compound & symmetry & case & experiment & theory & remark & result \\
\hline
FeCoAlB2 & Amm2, #38 & - & - & DFT-r2SCAN & - & energy above hull 53 meV/atom; cohesive energy 5.34 eV/atom; states at Fermi level 0.43 per eV per atom; unenhanced Sommerfeld coefficient 5.00 mJ/(mol K²); density 6.06 g/cm³ \\
CoMn5Se12 & C2/m, #12 & - & - & r²SCAN+rVV10 & - & energy above hull 19 meV/atom; cohesive energy 3.65 eV/atom; states at Fermi level 0.28 per eV per atom; unenhanced Sommerfeld coefficient 11.7 mJ/(mol K²); density 5.73 g/cm³ \\
ScFe6Ge4 & R-3m, #166 & (0001) surface, d_slab = 6.5 Å & - & PBEsol+DMFT & not the ground state & electronic heat capacity coefficient γ 331.4 mJ/(mol K²) \\
tantalum monoboride (TaB) & I41/amd, #141 & - & - & r²SCAN, harmonic & - & ratio of the lowest phonon gap's upper edge to its lower by r2SCAN (1 if there is no gap) 2.18; zero-point energy by r2SCAN 68.9 meV per atom; vibrational entropy at 298 K by r2SCAN 37.4 J/(mol K) \\
AgMgO2 & Cmmm, #65 & - & - & DFT-r2SCAN & - & energy above hull 75 meV/atom; cohesive energy 4.06 eV/atom; states at Fermi level 0.12 per eV per atom; unenhanced Sommerfeld coefficient 1.12 mJ/(mol K²); density 5.77 g/cm³ \\
V2Ni5Pt5 & C2/m, #12 & - & - & DFT-r2SCAN & - & energy above hull 51 meV/atom; cohesive energy 5.40 eV/atom; states at Fermi level 0.90 per eV per atom; unenhanced Sommerfeld coefficient 25.6 mJ/(mol K²); density 14.64 g/cm³; formation energy with spin-orbit coupling -0.308 eV/atom \\
Hf2NbAl & Cmcm & - & - & r²SCAN+DMFT at 600 K with a fixed double counting & - & magnetic ions' share of the states at the poorer edge of the gap by DMFT, taken as 0 if there is no gap or a wide band sets it 0.00 %; electronic heat capacity coefficient by DMFT 6.316 mJ/(mol K²) \\
Sc2SnS5 & C2/m, #12 & - & - & a learned potential, quasi-harmonic to first order, at constant pressure, without any electrons' part, on a structure that the potential relaxed and DFT didn't & - & heat capacity at constant pressure at 300 K by a learned potential 180.0 J/(mol K) \\
VCu2 & P6/mmm, #191 & - & - & DFT-r2SCAN & - & energy above hull 53 meV/atom; cohesive energy 4.10 eV/atom; states at Fermi level 0.28 per eV per atom; unenhanced Sommerfeld coefficient 1.95 mJ/(mol K²); density 8.11 g/cm³ \\
WVO4 & I41md, #109 & -1.5% [100] uniaxial strain & - & PBEsol+DMFT & - & electronic heat capacity coefficient γ 9.396 mJ/(mol K²) \\
VSi2 & P6222 & - & heat capacity = 63.45 J/(mol K) (298.15 K) & a learned potential, quasi-harmonic to first order, at constant pressure, on a structure that the potential relaxed and DFT didn't & - & heat capacity at constant pressure at 300 K by a learned potential 63.3 J/(mol K) \\
Sc12Ni6Sn & Im-3, #204 & - & - & DFT-r2SCAN & - & energy above hull 10 meV/atom; cohesive energy 4.60 eV/atom; states at Fermi level 1.07 per eV per atom; unenhanced Sommerfeld coefficient 48.1 mJ/(mol K²); density 4.57 g/cm³; formation energy with spin-orbit coupling -0.419 eV/atom \\